ZrRh2Cu (P4/mmm), neutral Zr vacancy, 32-atom cell by r²SCAN => avg. 1NN radial relaxation around the defect (+ outward, − inward) -0.072 Å, maximum atomic displacement in the host lattice 0.081 Å